First-principles data

| crystal | symmetry | system | theory | result |
|---|---|---|---|---|
| orthorhombic CsRbFe4As4 | Cmmm | - | PBE | density of states at the Fermi level 0.873 states/eV per atom; spin polarisation in the vicinity of the Fermi level -71.90 %; highest spin magnetic moment among all atomic sites 0.948 Bohr magnetons |
| trigonal PbSiGe2 | P3m1 | (11-20) surface plane, thickness t = 6.3 Å | r2SCAN | density of states at the Fermi level 0.419 states/eV per atom |
| cubic AlVRe2 | F-43m | -1.5% strain applied along the [001] axis | PBEsol | density of states at the Fermi level 0.929 states/eV per atom; average Fermi velocity 3.729 10⁵ m/s; E_strained − E_unstrained 1.135 meV/atom; uniaxial stress (tension positive) -1.713 GPa |
| Ta2NbC3 | P-3m1 | at 1.5 GPa | LDA | density of states at the Fermi level 0.288 states/eV per atom |